r2SCAN+rVV10 predicts that monoclinic C₁₀H₂₁Br₂N₃ in #4 has an average net Bader charge per C atom of 0.29 e, an average net Bader charge per H atom of 0.11 e, an average net Bader charge per N atom of -1.26 e and an average net Bader charge per Br atom of -0.76 e.
r2SCAN meta-GGA predicts that a V_Mg⁰ center in cubic Mg-In compound MgIn₃ in #221 (magnesium chemical potential at its upper limit) has a defect formation energy (no ionic relaxation) of 0.32 eV.
r2SCAN+rVV10 gives H2BOF3·H2O in P21/c a hull distance of 0.0 meV per atom, a cohesion energy of 4.33 eV per atom and a ρ_calc of 2.11 g/cm^3.
HSE06 hybrid DFT predicts that LiNbO3-type zinc tin trioxide (+1.2% uniaxial strain parallel to [11̄00]) has a strain averaged over the two transverse directions of -0.388 %.